Computed values

## SrCaAl2Si2N6 in P1
DFT (r2SCAN) results
conventional cell volume: 143.9 Å³
number of atoms in the cell: 12

## BiTeF in P6_3mc
SOGGA results
unit-cell volume: 157.4 Å³
number of atoms in the cell: 6

## TaZr2TiO8 in C2/m
MACE-MPA-0 (machine-learned potential) results
conventional cell volume (24 atoms): 297.4 Å³
volume per atom: 12.39 Å³

## Rb2Sn2O5 in P4/mmm
optB88-vdW results
unit cell volume (Z = 1): 154.1 Å³

## ScHfTaO6 in P-31c
DFT (r2SCAN) results
unit cell volume (18 atoms): 217.4 Å³

## Pb2SSe in P3m1
DFT-PBEsol results
volume of the conventional unit cell: 109.7 Å³
number of atoms in the cell: 4

## Ta2NbS6 in Cm
optPBE-vdW results
volume of the unit cell (18 atoms): 366.1 Å³

## Mn5Fe2S8 in P-42m
DFT (r2SCAN) results
unit cell volume: 320.6 Å³
number of atoms in the cell: 15

## Ba11Mg8Bi14 in C2/m
DFT (r2SCAN) results
unit-cell volume: 2429 Å³
number of atoms in the cell: 66
volume per atom: 36.81 Å³

## Mn2AuAl in Pmmm
DFT-PBEsol results
unit cell volume: 56.25 Å³
number of atoms in the cell: 4

## copper vanadium selenide (Cu3VSe4) in I-42m
DFT (r2SCAN) results
volume of the conventional unit cell: 331.8 Å³
number of atoms in the cell: 16

## Sr4LaThW4N12 in Cmmm
DFT (r2SCAN) results
unit cell volume (44 atoms): 645.0 Å³

## MnWP2O8 in P2_1/m
PBE+U results
conventional cell volume (24 atoms): 310.6 Å³
volume per atom: 12.94 Å³

## K3SeO4H in P-43m
MACE-MPA-0 (machine-learned potential) results
volume of the conventional unit cell (Z = 1): 183.4 Å³

## GeBi2Sb2Te7 in P3m1
DFT (LDA) results
unit cell volume: 368.6 Å³
number of formula units Z: 1

## InGa3As3Sb in P3m1
DFT-PBEsol results
unit-cell volume: 204.5 Å³
number of formula units Z: 1
volume per atom: 25.56 Å³

## BaMgAsF in P4/nmm
DFT-PBEsol results
volume of the unit cell: 180.3 Å³
number of atoms in the cell: 8

## NiZnInAs in P3m1
SevenNet-0 (machine-learned potential) results
conventional cell volume: 71.65 Å³
number of atoms in the cell: 4

## Li2Fe2MoO5 in P-1
r2SCAN+U results
unit cell volume (Z = 2): 195.2 Å³

## Cs2CeCu2Se4 in C2/m
r2SCAN+rVV10 results
volume of the unit cell: 497.7 Å³
number of atoms in the cell: 18

## BaSrO2 in P4/mmm
DFT (r2SCAN) results
volume of the conventional unit cell: 77.50 Å³
number of formula units Z: 1

## ZnSnO2 in P4mm
rVV10 results
unit cell volume: 69.54 Å³
number of formula units Z: 1

## Mg2Cd3S3Se2 in Imm2
AM05 results
unit-cell volume: 514.9 Å³
number of formula units Z: 2

## NpIn3 in Pm-3m
DFT (r2SCAN) results
unit cell volume: 99.76 Å³
number of formula units Z: 1

## Ti3S4Te2 in C2/m
rVV10 results
unit-cell volume (Z = 2): 424.9 Å³

## rutile tin(IV) oxide
HSEsol results
cell volume: 70.66 Å³
number of formula units Z: 2

## GaAlN2 in P3m1
DFT (r2SCAN) results
conventional cell volume (4 atoms): 43.66 Å³

## ZrTiV2Si2 in P4mm
r2SCAN-L results
unit cell volume: 92.48 Å³
number of formula units Z: 1

## In4P3N in P-43m
DFT-PBE results
unit cell volume (8 atoms): 187.3 Å³

## In4AlAs2Sb3 in Cm
hybrid DFT (HSE06) results
unit cell volume: 620.4 Å³
number of atoms in the cell: 20

## Fe2RuCo3Ga6 in C2/m
r2SCAN+rVV10 results
remark: doubtful
cell volume V: 293.7 Å³
number of atoms in the cell: 24
volume per atom: 12.24 Å³

## CuVO3 in Cmcm
DFT (LDA) results
unit cell volume: 266.1 Å³
number of formula units Z: 4
volume per atom: 13.31 Å³